BaW₄O₁₂ (Im-3m), N-on-O substitution (N_O), 1 in 24
functional: r²SCAN+D3(BJ)
density of states within about 0.4 eV of the Fermi level: 0.139 states/eV per atom

Zr₅AgSn₃ (P6₃/mcm), Au-on-Ag substitution (Au_Ag), 1 in 4
functional: DFT (r2SCAN)
density of states within about 0.4 eV of the Fermi level: 0.693 states/eV per atom

Pd₂P (P31m), neutral P monovacancy (V_P) (site 2 of 2), 27-atom cell
functional: AM05
density of states within about 0.4 eV of the Fermi level: 0.347 states/eV per atom

Zr₅Pb₃P (P6₃/mcm), Se-on-P substitution (Se_P), 1 in 4
functional: DFT (LDA)
density of states within about 0.4 eV of the Fermi level: 0.552 states/eV per atom

Ba₂AgZn₃In₄ (C222), Al-on-In substitution (Al_In) (site 2 of 3), 1 in 12
functional: HISS
density of states within about 0.4 eV of the Fermi level: 0.447 states/eV per atom

TaCo₄Ag (F-43m)
functional: hybrid DFT (HSE06)
remark: doubtful: the run may have ended in a false, metastable or unconverged electronic or spin state
density of states within about 0.4 eV of the Fermi level: 0.499 states/eV per atom
spin polarisation near the Fermi level: -39.28 %
largest spin moment on one atom: 1.907 μB

CaCoAuSi₂ (I-4m2)
functional: HSEsol
density of states within about 0.4 eV of the Fermi level: 0.299 states/eV per atom
spin polarisation near the Fermi level: -12.66 %
largest spin moment on one atom: 1.891 μB

Lu₄NbV₃Si₄ (I-42m)
functional: AM05
density of states within about 0.4 eV of the Fermi level: 0.856 states/eV per atom

Hf₂Ru (P4/mmm)
functional: DFT (r2SCAN)
density of states within about 0.4 eV of the Fermi level: 0.673 states/eV per atom

ordered W₀.₆₂₅Mo₀.₃₇₅ (Pmm2), neutral W monovacancy (V_W) (site 1 of 5), 32-atom cell
functional: DFT (r2SCAN)
density of states within about 0.4 eV of the Fermi level: 0.502 states/eV per atom

D024 TiPd₃ (P6₃/mmc), Li-on-Pd substitution (Li_Pd) (site 2 of 2), 1 in 36
functional: BEEF-vdW
density of states within about 0.4 eV of the Fermi level: 0.701 states/eV per atom

Ti₁₀CdIn (C2/m), -2% uniaxial strain along [100]
functional: HSE12
density of states within about 0.4 eV of the Fermi level: 0.625 states/eV per atom

PdAu₅In₂ (Pbam), Zn-on-In substitution (Zn_In), 25% Zn
functional: DFT-PBEsol
density of states within about 0.4 eV of the Fermi level: 0.357 states/eV per atom

LaY₂In (I-4m2), neutral In monovacancy (V_In), 36-atom cell
functional: DFT (r2SCAN)
density of states within about 0.4 eV of the Fermi level: 1.165 states/eV per atom

ScNb₂Al (P4/mmm)
functional: rVV10
density of states within about 0.4 eV of the Fermi level: 0.888 states/eV per atom

FeCo₂Pt (P4/mmm), neutral antisite Co on the Pt sublattice (Co_Pt), 32-atom cell
functional: r²SCAN+rVV10
density of states within about 0.4 eV of the Fermi level: 0.697 states/eV per atom
spin polarisation near the Fermi level: -65.55 %
net spin moment of the cell: 58.89 μB
largest spin moment on one atom: 3.176 μB

Ti4Cr2C3N3 (P3m1), neutral Ti-on-Cr antisite (next to 3 C and 3 N), 48-atom cell
functional: DFT (r2SCAN)
density of states within about 0.4 eV of the Fermi level: 0.214 states/eV per atom
spin polarisation near the Fermi level: -24.15 %
net spin moment of the cell: 16.34 μB
largest spin moment on one atom: 2.428 μB

MoCo₂Pt (I4/mmm), at 5 GPa
functional: TPSS
density of states within about 0.4 eV of the Fermi level: 1.036 states/eV per atom
largest spin moment on one atom: 1.140 μB

Ni₂AuIn (Fm-3m)
functional: DFT (r2SCAN)
density of states within about 0.4 eV of the Fermi level: 0.602 states/eV per atom

Sc₅Si₃ (P6₃/mcm)
functional: r²SCAN+SOC
density of states within about 0.4 eV of the Fermi level: 0.605 states/eV per atom

Pt₆SnPb (R-3m), 2 + 2 superlattice
functional: rMS-RPBEl
density of states within about 0.4 eV of the Fermi level: 0.353 states/eV per atom

CaSc₂In₉ (P4/mmm), neutral In monovacancy (V_In) (site 2 of 4), 24-atom cell
functional: DFT-PBEsol
remark: doubtful
density of states within about 0.4 eV of the Fermi level: 0.500 states/eV per atom

Sr₂FeNiO₆ (Fm-3m), neutral Fe monovacancy (V_Fe), 40-atom cell
functional: r²SCAN+rVV10
density of states within about 0.4 eV of the Fermi level: 0.488 states/eV per atom
spin polarisation near the Fermi level: -51.13 %
largest spin moment on one atom: 2.821 μB

CdTi2Si (R-3m)
functional: DFT (LDA)
density of states within about 0.4 eV of the Fermi level: 0.789 states/eV per atom

Mg₈Pd₁₉AuP₈ (I4/mmm)
functional: DFT-PBEsol
density of states within about 0.4 eV of the Fermi level: 0.238 states/eV per atom

Mg₅Ta₄ (I4/mmm)
functional: SG4
density of states within about 0.4 eV of the Fermi level: 0.571 states/eV per atom

Zr3TiPd12 (P-3m1)
functional: hybrid DFT (HSE06)
density of states within about 0.4 eV of the Fermi level: 0.187 states/eV per atom

W₂Cr₂CN₃ (P-6m2)
functional: vdW-DF
density of states within about 0.4 eV of the Fermi level: 0.575 states/eV per atom

AgAl₂Te₄ (P-42m), neutral Te self-interstitial (Teᵢ), 28-atom cell
functional: hybrid DFT (HSE06)
density of states within about 0.4 eV of the Fermi level: 0.273 states/eV per atom

L10 AuCu (P4/mmm)
functional: rMS-RPBEl
density of states within about 0.4 eV of the Fermi level: 0.297 states/eV per atom

PdAl (R-3m)
functional: DFT-PBEsol
density of states within about 0.4 eV of the Fermi level: 0.324 states/eV per atom

Cu₂GeSe₃ (P31m)
functional: DFT (r2SCAN)
density of states within about 0.4 eV of the Fermi level: 0.439 states/eV per atom